Simulation summary

C₆H₃FeN₂O₅ [No. 15]
functional: r2SCAN+rVV10 shifted to the HSE06 gap
calculated onset above band gap: 0.03 eV
onset of direct absorption at 10 per μm: 3.91 eV
direct absorption at 589 nm: 0.00 per μm
efficiency of an ideal solar cell 0.5 μm thick by direct absorption: 8.8 %

BaSrCa2Te4 [P2/m]
functional: r2SCAN+rVV10
quadrupole coupling size (Sr): 5.08 MHz
highest NQR line (Sr): 0.839 MHz

Y₄N₂Po₃ [No. 12]
functional: DFT (r2SCAN)
volume: 27.1 Å³ per atom

LaScAl2O6 [P4/mmm], at 6 GPa
functional: DFT (r2SCAN)
hole mass (harmonic mean over directions): 0.850 m_e

Ta₂NbAsP₂ [No. 38], -2% [001] uniaxial strain
functional: MACE-MPA-0 (machine-learned potential)
remark: without LO-TO splitting
highest zone-center phonon frequency: 301 cm⁻¹

Sc₃Cu₄Si₄ [No. 71]
functional: DFT (r2SCAN)
unscreened plasma energy of free electrons: 3.61 eV
least unscreened plasma energy over polarisations: 2.31 eV
lowest plasmon: 15.92 eV
sunlight absorbed by an opaque piece: 45 %
daylight through a 10 nm film: 36 %
width of hyperbolic range: 0.00 eV

Mg₂Cd₂SeS₃ [No. 1]
functional: BLYP
calculated band gap: 1.53 eV

ZrNi₄Cd [No. 216]
functional: DFT (r2SCAN)
volume: 13.3 Å³ per atom

YAl₇N₈ [No. 8]
functional: DFT (r2SCAN)
energy above hull: 152 meV/atom
cohesive energy: 5.74 eV/atom
density: 3.59 g/cm³

CaIn₆Sn₅ [No. 71]
functional: DFT (r2SCAN)
states at the Fermi level: 0.46 per eV per atom

Pd2SbTe3 [P-3m1]
functional: DFT (r2SCAN)
width of hyperbolic range: 0.00 eV
mean interband ε2 from 800 to 2500 nm: 55

K₃BP₂ [No. 15], electrons as charge carriers
functional: HSE06+SOC
highest power factor over relaxation time (300 K): 13 ×10¹⁰ W/(m K² s)
highest power factor over relaxation time (600 K): 32 ×10¹⁰ W/(m K² s)

SnHgS2 [P3m1], +0.5% uniaxial strain along [11-20]
functional: hybrid DFT (HSE06)
volume: 30.6 Å³ per atom

Y₂PtSi₃ [No. 69]
functional: DFT (r2SCAN)
states at Fermi level with spin-orbit coupling: 0.43 per eV per atom
cohesive energy with spin-orbit coupling: 5.63 eV/atom

Cs₃RbCu₂As₂ [No. 6]
functional: r2SCAN+rVV10
electron density of states mass: 0.41 m_e
effective density of conduction states at 300 K: 6.6e+18 per cm³
distance to the next conduction band: 0.58 eV
hole mass: 1.6 m_e
hole density of states mass: 1.5 m_e
effective density of valence states at 300 K: 4.7e+19 per cm³

C₂O₃F₆ [No. 2]
functional: r2SCAN+rVV10 shifted to the HSE06 gap
refractive index at long wavelengths: 1.42
electronic permittivity: 2.02
refractive index at 589 nm: 1.43
birefringence at long wavelengths: 0.126
birefringence at 589 nm: 0.132
Abbe number: 100